{"formula": "CuPdS₂", "sg": "Pmna", "xc": "r2SCAN+rVV10", "net magnetic moment [μB/formula unit]": 0.00}
{"formula": "Ca2CuSi", "sg": "R3m", "xc": "r2SCAN meta-GGA", "remark": "the magnetic order is undecided", "net magnetic moment [μB/formula unit]": 0.2}
{"formula": "Fe₂F₇", "sg": "Imma", "xc": "DFT (PBE)", "net magnetic moment [μB/formula unit]": 1.00}
{"formula": "CsAu3O2", "sg": "P-3m1", "xc": "r2SCAN meta-GGA", "net magnetic moment [μB/formula unit]": 0.00}
{"formula": "Cr₃AlC₂", "sg": "P6₃/mmc", "xc": "r2SCAN meta-GGA", "net magnetic moment [μB/formula unit]": 2.33}
{"formula": "Ag₂MoS₄", "sg": "I4̄2m", "xc": "r2SCAN meta-GGA", "net magnetic moment [μB/formula unit]": 0.00}
{"formula": "Ta₄RhB₄", "sg": "Immm", "xc": "DFT (PBE)", "net magnetic moment [μB/formula unit]": 0.00}
{"formula": "delafossite CuScO₂", "sg": "R3̄m", "xc": "r2SCAN meta-GGA", "net magnetic moment [μB/formula unit]": 0.00}